Computed values

HISS+SOC predicts that the (110) facet of TiPt$_2$Al in P4/mmm, no. 123 (4.0 Å film) has an electronic DOS in a window of about ±0.2 eV centered on the Fermi energy of 0.470 states/eV per atom. HSE06 with spin–orbit coupling predicts that mobile electrons in AgGa$_2$AsSe$_2$ in I$\bar{4}$m2, no. 119 has a maximum S²σ/τ at 900 K for abs(S) ≥ 100 μV/K of 6.2 ×10¹⁰ W/(m K² s). r2SCAN with spin–orbit coupling predicts that FrLiMnSe2 in I-4m2 has a MCA constant of 0.16 MJ/m³ and an E$_{MAE}$ of 0.13 meV per magnetic atom. hybrid DFT (HSE06) gives In$_3$P$_2$Sb in P$\bar{4}$m2, no. 115 a lowest q = 0 optical phonon frequency ν$_{opt}$ (minus sign if imaginary) of 34.59 cm^-1. DFT (r2SCAN) gives dithallium sulfide in P$\bar{3}$m1, no. 164 (on the lattice of Tl2Se) an elastic stiffness coefficient c$_{33}$ of 9.94 GPa, an elastic stiffness coefficient c$_{44}$ of 10.74 GPa, a Poisson's ratio (Voigt–Reuss–Hill average) of 0.260, an aggregate compressional wave velocity V$_P$ of 1.694 km/s, an aggregate shear-wave velocity V$_S$ of 0.965 km/s and a Θ$_D$ (elastic) of 99.30 K. DFT (r2SCAN) predicts that the (10$\bar{1}$0) facet of TbTc$_2$ in P6$_3$/mmc, no. 194 (Tb$_2$Tc-terminated, with 2 Tc beneath) has a tensile surface stress τ averaged over in-plane directions of 2.7 N/m. DFT-LDA gives vanadium replacing niobium in NbAu$_2$ in P6/mmm, no. 191 (1 in 9) (remark: doubtful) a M$_{tot}$ per cell of 0.677 μ_B. r2SCAN+rVV10 predicts that Al$_5$Sb$_3$Po$_3$ in Pmm2, no. 25 has an electron effective mass along the a axis of 0.13 m0, an effective mass of electrons along the crystallographic c axis of 0.21 m0 and an electron effective mass along the b axis of 0.34 m0.